Simulation summary

Crystal & Space group & Method & Average atomic basin volume of carbon from Bader analysis [Å^3] & Average atomic basin volume of hydrogen from Bader analysis [Å^3] & Average atomic basin volume of nitrogen from Bader analysis [Å^3] & Average atomic basin volume of bromine from Bader analysis [Å^3] \\
\hline
C$_6$H$_{10}$Br$_2$N$_2$ & P2$_1$/c, no. 14 & r²SCAN+rVV10 & 11.1 & 4.3 & 13.2 & 42.1 \\